Formula & Symmetry & Method & Remark & Result \\
\hline
RbVBr₃ & P6₃/mmc, #194 & r²SCAN+rVV10 & - & conventional cell volume (10 atoms) 291.7 Å³ \\
La₂NiO₅ & C2/c, #15 & DFT-r2SCAN & - & conventional cell volume (Z = 4) 431.4 Å³; volume per atom 13.48 Å³ \\
Zn3CdS3Se & Cm & Stillinger-Weber (force field) & - & conventional cell volume (16 atoms) 349.3 Å³ \\
CoNi₂Cu₂ & R3m, #160 & DFT-PBEsol & - & conventional cell volume (hexagonal axes) 160.7 Å³; number of formula units Z 3; volume per atom 10.72 Å³ \\
Mg₃SSe₂ & I4̄m2, #119 & MACE-MPA-0 (machine-learned potential) & - & conventional cell volume (12 atoms) 310.2 Å³; volume per atom 25.85 Å³ \\
SnGeSi₂O₈ & C2, #5 & PET-MAD-S 1.6 (machine-learned potential) & - & conventional cell volume 365.9 Å³; number of formula units Z 2; volume per atom 15.25 Å³ \\
BaSr3H4P4 & Imm2 & DFT (LDA) & - & conventional cell volume 513.0 Å³; number of formula units Z 2 \\
TiNbSnC & P63mc & DFT-r2SCAN & - & conventional cell volume (8 atoms) 122.2 Å³ \\
zircon-type ScVO₄ & - & PET-MAD-S 1.6+D3(BJ) (machine-learned potential) & - & conventional cell volume (Z = 4) 279.8 Å³ \\
AgHg₂AlS₄ & I4̄2m, #121 & DFT-r2SCAN & - & conventional cell volume 377.0 Å³; number of formula units Z 2 \\
HfZr₂Ru₃ & P4/mmm, #123 & OFR2 & - & conventional cell volume (Z = 1) 101.2 Å³ \\
TaSb2 & C2/m & DFT-r2SCAN & - & conventional cell volume (Z = 4) 272.9 Å³ \\
Li₅YS₄ & Immm, #71 & DFT-r2SCAN & - & conventional cell volume (Z = 2) 369.6 Å³ \\
V₁₂IrGe₃ & Pmmm, #47 & DFT-r2SCAN & - & conventional cell volume (Z = 1) 213.0 Å³ \\
HfZrO & P3m1, #156 & HISS+SOC & - & conventional cell volume 46.53 Å³; number of formula units Z 1 \\
HfRe₃S₆Te₂ & P3m1, #156 & HSE06+D3(BJ) & - & conventional cell volume 226.1 Å³; number of formula units Z 1 \\
BaAg2SnS4 & I222 & r²SCAN+rVV10 & - & conventional cell volume (Z = 2) 395.7 Å³ \\
CeLaCo₂Si₂ & P4mm, #99 & DFT-PBEsol & - & conventional cell volume (6 atoms) 109.6 Å³; volume per atom 18.27 Å³ \\
CsKCd2AsP & C2/m & PET-MAD-S 1.6 (machine-learned potential) & - & conventional cell volume 750.6 Å³; number of formula units Z 4 \\
HfRh4Ag2Si & P4/mmm & DFT-r2SCAN & - & conventional cell volume 119.7 Å³; number of atoms in the cell 8 \\
Al₃PAs₂ & C222, #21 & DFT-PBE & - & conventional cell volume 543.7 Å³; number of atoms in the cell 24 \\
Hf₂LiGa & Fm3̄m, #225 & DFT (LDA) & - & conventional cell volume 271.0 Å³; number of formula units Z 4 \\
Na₂Si(BO₃)₂ & R3̄, #148 & r²SCAN+rVV10 & - & conventional cell volume (hexagonal axes) 299.0 Å³; number of atoms in the cell 33 \\
Mg4Te3SO16 & P-43m & DFT-PBEsol & - & conventional cell volume 593.8 Å³; number of atoms in the cell 24; volume per atom 24.74 Å³ \\
CdZn₅Te₆ & Amm2, #38 & SevenNet-0+D3(BJ) (machine-learned potential) & doubtful: it relaxed to a cell whose proportions differ from the given one's by over 8% & conventional cell volume (24 atoms) 807.6 Å³ \\
KCuZrS₃ & Cmcm, #63 & DFT-PBE & - & conventional cell volume 528.5 Å³; number of atoms in the cell 24 \\
CaScCu₂Pb₂ & P3̄m1, #164 & DFT-PBEsol & - & conventional cell volume (6 atoms) 128.6 Å³; volume per atom 21.43 Å³ \\
Li2Fe2Os2O9 & P-3c1 & DFT-r2SCAN & - & conventional cell volume (30 atoms) 301.5 Å³ \\
Sc₃Pt₂In & P4/mmm, #123 & DFT-r2SCAN & - & conventional cell volume 116.2 Å³; number of atoms in the cell 6 \\
SrCa₃Ir₂Ag₂N₂ & Pmma, #51 & DFT-PBEsol & - & conventional cell volume 389.4 Å³; number of formula units Z 2 \\
InGa₅Hf₉N₉S₃Cl₃ & P3̄, #147 & r²SCAN+rVV10 & - & conventional cell volume 1008 Å³; number of formula units Z 2 \\
VWS₃Se & P3m1, #156 & rev-vdW-DF2 & - & conventional cell volume 108.7 Å³; number of formula units Z 1 \\